DFT results

* Hf2N (P-3m1): r²SCAN+rVV10 volume 15.4 Å³ per atom
* K2SrNpCl8 (P2/m): r²SCAN+rVV10 site moments (Np) 2.91 μB
* TaNbPdAu (P4mm): r²SCAN (remark: elastically unstable) elastic constant (C11) 178 GPa, elastic constant (C12) 276 GPa, elastic constant (C13) 162 GPa, elastic constant (C33) 305 GPa, elastic constant (C44) 84.3 GPa, elastic constant (C66) 61.7 GPa
* C30H38S12 (P-1): r²SCAN+rVV10 shifted to the HSE06 gap theoretical onset above band gap 0.17 eV, onset of direct absorption at 10 per μm 2.97 eV, direct absorption at 589 nm 0.00 per μm, efficiency of an ideal solar cell 0.5 μm thick by direct absorption 11.6 %
* TiIr5Ga4 (P4/mmm): r²SCAN states at Fermi level with spin-orbit coupling 0.50 per eV per atom
* ScSbIn2O6 (R3): r²SCAN hole mass (harmonic mean over directions) 3.882 m_e
* RhPt2Cu (P4/mmm): r²SCAN states at Fermi level with spin-orbit coupling 0.85 per eV per atom, cohesive energy with spin-orbit coupling 4.94 eV/atom
* Zn2SiO5 (Imm2): r²SCAN shear modulus 31.9 GPa, Young's modulus 86.5 GPa, Poisson ratio 0.36, density 3.65 g/cm³, hydrostatic bulk modulus 100 GPa, universal anisotropy index 0.67
* HfPtGe (Pnma): r²SCAN colour CIELAB (L*) 77, colour CIELAB (a*) 1, colour CIELAB (b*) 4, colour CIELAB (C*) 4
* CmCu2P2 (P-3m1): r²SCAN interband ε2 (0.5 eV) 18, interband ε2 (0.75 eV) 9.0, interband ε2 (1 eV) 6.0, interband ε2 (1.25 eV) 4.5, interband ε2 (1.5 eV) 4.9, interband ε2 (2 eV) 11
* FeIr3 (Pm-3m), (110) facet, outermost layer half a plane of Ir, subsurface FeIr: r²SCAN moment within spheres of topmost atoms (Fe) 3.35 μB
* Cu2ZnGeTe2S2 (Pmn2_1), temperature: 600, carriers: electrons, doping: 19: r²SCAN longitudinal modulus, as AMSET was given it 102 GPa
* MgGaAlO4 (P4_122): r²SCAN electron Frohlich coupling 1.49, electron polaron binding 137 meV, electron polaron mass 0.47 m_e, hole Frohlich coupling 3.96, hole polaron binding 376 meV
* MgGaVO4 (Imma): r²SCAN+U theoretical least direct gap 1.61 eV
* BaCrSe2F (P2_1/m), temperature: 600 K: r²SCAN median speed (heat carriers along the best direction) 1.7 km/s, median lifetime (heat carriers along the best direction) 2.2 ps
* BaLu2Se4 (Fd-3m): r²SCAN lowest optical phonon at the zone centre (negative if imaginary) 45.07 cm⁻¹, mean electronic relative permittivity 5.227, long-wavelength refractive index (mean over directions) 2.286, birefringence (extraordinary less ordinary index) 0.000
* LiFeGe2O6 (C2/c): r²SCAN+U mean phonon frequency (Li) 300 cm-1, mean phonon frequency (Fe) 250 cm-1, mean phonon frequency (Ge) 296 cm-1, mean phonon frequency (O) 477 cm-1
* Hf3VRu4 (P4/mmm): r²SCAN log moment slope with log volume 1.88, hydrostatic bulk modulus 214 GPa
* BaBi2B4O10 (P2_1/c), Sn at the Bi position, Wyck. 4e, frac. coords [0.27, 0.65, 0.63]: r²SCAN with HSE06 band edges zero phonon line (hole capture at charge -1) 2.38 eV, relaxation energy (hole capture at charge -1) 1.15 eV, mean phonon energy (hole capture at charge -1) 61 meV, lower bound on the Huang Rhys factor (hole capture at charge -1) 18.9, classical barrier to nonradiative capture (hole capture at charge -1) 0.33 eV, emission peak if radiative (hole capture at charge -1) 1.23 eV
* Y2FeRh2Ir2B4 (Fmmm): r²SCAN field gradient Vzz (Y) -8.37 ×10²¹ V/m², field gradient's asymmetry (Y) 0.78, field gradient Vzz (Fe) -2.54 ×10²¹ V/m², field gradient Vzz (Rh) 8.99 ×10²¹ V/m², field gradient's asymmetry (Rh) 0.57
* RhCu3Ga3 (P6_3/m): r²SCAN electrons per atom (filled shells, Rh 4d) 8.4, band centre from the Fermi level (filled shells, Rh 4d) -2.85 eV, electrons per atom (filled shells, Cu 3d) 9.7, band centre from the Fermi level (filled shells, Cu 3d) -3.43 eV, electrons per atom (filled shells, Ga 4s) 1.1, band centre from the Fermi level (filled shells, Ga 4s) -7.29 eV
* PbSn3O8 (P3_221): G₀W₀@r²SCAN (with r²SCAN's spin-orbit coupling added) theoretical least direct gap by G0W0 with spin-orbit coupling 2.97 eV, theoretical excess of the least direct gap over the band gap by G0W0 with spin-orbit coupling 0.00 eV
* Ta2NiGe (P2_1/m), (012) facet, spin-unpolarized: r²SCAN work function 4.47 eV
* SnBiSb2 (R3m): r²SCAN energy of formation 0.03 eV per atom
* CaIn2 (P6_3/mmc): r²SCAN percent change of axes for 1 percent of volume (a) 0.27, percent change of axes for 1 percent of volume (c) 0.46
* Mg2Ir5GaB2 (P4/mbm), (210) surface, ending in Ir2B2 over Ir: r²SCAN work function 5.17 eV
* BaAl2Si3O4N4 (Cmc2_1), electrons in the conduction band: HSE06 with spin–orbit coupling highest power factor over relaxation time (300 K) 3.0 ×10¹⁰ W/(m K² s), highest power factor over relaxation time (600 K) 8.0 ×10¹⁰ W/(m K² s), highest power factor over relaxation time (900 K) 14 ×10¹⁰ W/(m K² s)
* La3Mg4Zn4 (Immm): r²SCAN density 4.85 g/cm³
* La12Ni5Zn (Immm): r²SCAN mean Bader charge (La) 0.75 e, mean Bader charge (Ni) -1.48 e, mean Bader charge (Zn) -1.60 e
* CdZnSe2 (I-42d), Li at the Zn position, Δμ at the growth limit of lowest defect ΔHf: r²SCAN+rVV10 with HSE06 band edges formation energy with Fermi level at valence band top (charge +1) 1.28 eV, formation energy with Fermi level at valence band top (charge 0) 1.11 eV, formation energy with Fermi level at valence band top (charge -1) 1.18 eV
* Cr(100) (Im-3m)/AgAlTe2(110) (I-42d) interface: r²SCAN+rVV10 (remark: this method failed a lab check: work of separation) work of separation 1.60 J/m²
* TaPt2 (I4/mmm): LDA energy of formation -0.75 eV per atom